When Al1 Cu1 [P4/mmm] is calculated with r2SCAN, the unit-cell volume is 25.99 Å³ and the number of formula units Z is 1.
We ran PBEsol on C3 Zn2 [C2/m] and found that its unit cell volume is 114.0 Å³ and its number of formula units Z is 2.